First-principles data

When LiSrPdF6 in C2, #5 is calculated with r²SCAN, the unit-cell volume is 254.3 Å³, the number of atoms in the cell is 18 and the volume per atom is 14.13 Å³.
We ran r²SCAN+rVV10 on ordered RuSe0.5S1.5 in R-3, #148 and found that its unit-cell volume (hexagonal axes, 36 atoms) is 558.4 Å³.
We ran SevenNet-0 (machine-learned potential) on rock-salt lutetium monosulfide and found that its unit-cell volume is 155.8 Å³ and its number of formula units Z is 4.
When BeCd2Te3 in P3m1, #156 is calculated with r²SCAN, the unit-cell volume is 371.3 Å³, the number of formula units Z is 2 and the volume per atom is 30.94 Å³.
We ran GGA-PBE on Ca2Fe7AsP3 in Pmn21, #31 and found that its unit-cell volume (Z = 2) is 374.9 Å³.
We ran GGA-PBEsol on Ta2WN3 in R32, #155 and found that its unit-cell volume (hexagonal axes) is 188.1 Å³ and its number of formula units Z is 3.
When magnesium selenate (MgSeO4) in Cmce, #64 is calculated with r²SCAN, the unit-cell volume (48 atoms) is 561.1 Å³ and the volume per atom is 11.69 Å³.
When SrIr2O6 in P-31m is calculated with r²SCAN, the unit-cell volume (9 atoms) is 126.8 Å³ and the volume per atom is 14.08 Å³.
We ran r²SCAN+rVV10 on W3Te4Se2 in P-6m2, #187 and found that its unit-cell volume (9 atoms) is 222.0 Å³.
We ran GGA-PBEsol on NaLi2InF6 in R3 and found that its unit-cell volume (hexagonal axes, 30 atoms) is 352.1 Å³.
We ran r²SCAN on BaSc2OF6 in Cmmm, #65 and found that its unit-cell volume is 284.8 Å³ and its number of formula units Z is 2.
We ran DFT-LDA on AgTe3 in Im-3m and found that its unit-cell volume is 214.6 Å³ and its number of atoms in the cell is 8.
When BaSn2O3 in C2/c is calculated with PET-OMat-S (machine-learned potential), the unit-cell volume (Z = 4) is 521.4 Å³ and the volume per atom is 21.72 Å³.
When TiB in Pnma is calculated with r²SCAN+D3(BJ), the unit-cell volume is 83.42 Å³ and the number of atoms in the cell is 8.
We ran GGA-PBEsol on LiBePS4 in I-4, #82 and found that its unit-cell volume is 261.4 Å³ and its number of formula units Z is 2.
When ZrCuSiP in P4/nmm is calculated with WC, the unit-cell volume (Z = 2) is 119.9 Å³ and the volume per atom is 14.98 Å³.